Calculated properties

r2SCAN meta-GGA run on lanthanum germanide La3Ge5 [Fdd2, orthorhombic], (0 0 1) surface finished: surface formation energy = 0.79 J/m²
r2SCAN meta-GGA run on gamma-CMo (10-11) surface finished: surface formation energy = 3.52 J/m²
r²SCAN+rVV10 run on potassium thallium bromide KTlBr4 [Pnna, orthorhombic], (1 1 0) surface finished: surface formation energy = 0.20 J/m²
HSE06 hybrid DFT run on LaPtGa3 [I4mm], (100) surface, 4.3 Å film (remark: doubtful: it includes the strain energy of another functional's geometry) finished: surface formation energy = 1.24 J/m²
r2SCAN meta-GGA run on Hf4Rh3Zn intermetallic [I4/mmm, tetragonal], (1 0 0) surface, 4.6 Å thick film finished: surface formation energy = 1.61 J/m²
r²SCAN+rVV10 run on sodium magnesium scandium telluride Na2MgSc2Te5 [P3m1, trigonal], (01-13) surface finished: surface formation energy = 0.47 J/m²
r2SCAN meta-GGA run on AlO6SbTi (1 0 0) surface [P42nm, tetragonal] finished: surface formation energy = 1.28 J/m²
r2SCAN meta-GGA run on B2CaO6Ti (2-1-16) surface [R-3, rhombohedral] finished: surface formation energy = 0.92 J/m²
GGA-PBEsol run on lanthanum zinc silicide La2ZnSi [P21/m, monoclinic], (0 1 0) surface, 10.3 Å thick film finished: surface formation energy = 1.09 J/m²
r2SCAN meta-GGA run on Y2PdAs2 [P63mc], (10-12) surface finished: surface formation energy = 1.35 J/m²
r2SCAN meta-GGA run on KO3RbSi (1 1 -1) surface [C2/m, monoclinic] finished: surface formation energy = 0.32 J/m²
r2SCAN meta-GGA run on O4SiZn2-III (2 1 0) surface, outermost layer O, subsurface Zn and O finished: surface formation energy = 0.82 J/m²
GGA-PBEsol run on BrCl5Rb2Ru (1 0 0) surface [I4mm, tetragonal], 3.5 Å thick film finished: surface formation energy = 0.13 J/m²
r²SCAN+rVV10 run on Cs3SbS4·H2O (1 0 0) surface [P21/c, monoclinic], outermost layer S, subsurface Cs finished: surface formation energy = 0.31 J/m²
r2SCAN meta-GGA run on magnesium manganese titanium oxide MgMnTi2O6 [R3, rhombohedral], (0001) surface finished: surface formation energy = 1.05 J/m²
r2SCAN meta-GGA run on vanadium gallium carbide V2GaC [P63/mmc, hexagonal], (10-11) surface finished: surface formation energy = 2.34 J/m²
MS1 run on La2O3-type N3U2 (0001) surface, 17.0 Å thick film (remark: doubtful: it includes the strain energy of another functional's geometry) finished: surface formation energy = 1.09 J/m²
r2SCAN meta-GGA run on TaPt3 [Pmmn], (010) surface, ending in half a plane of TaPt over 2 Pt finished: surface formation energy = 2.54 J/m²
r²SCAN+rVV10 run on Rb6Au2Se [Immm], (123) surface finished: surface formation energy = 0.24 J/m²
r²SCAN+D3(BJ)-ATM run on magnesium zinc oxide MgZnO2 [P-4m2, tetragonal], (1 0 0) surface, 4.9 Å thick film finished: surface formation energy = 1.50 J/m²
r²SCAN+U run on LiNbO3-type FeInO3 [R3c], (01-12) surface finished: surface formation energy = 1.32 J/m²
r2SCAN meta-GGA run on GeO6Si2 (0 0 1) surface [P212121, orthorhombic] (remark: may be polar) finished: surface formation energy = 2.21 J/m²
r²SCAN+rVV10 run on scandium telluride Sc5Te2 [Cmcm, orthorhombic], (1 1 0) surface finished: surface formation energy = 1.07 J/m²
r2SCAN meta-GGA run on hafnium zirconium nitride HfZrN2 [P4/mmm, tetragonal], (0 0 1) surface finished: surface formation energy = 1.63 J/m²